Calculated properties

When HfZrRu2Sb2 (P-4m2) is calculated with PET-MAD-S 1.6 (machine-learned potential), the unit cell volume is 125.6 Å³, the number of atoms in the cell is 6 and the volume per atom is 20.93 Å³.

When CrO7P2Zn (P-1) is calculated with HSE06, the volume of the conventional unit cell (22 atoms) is 247.5 Å³.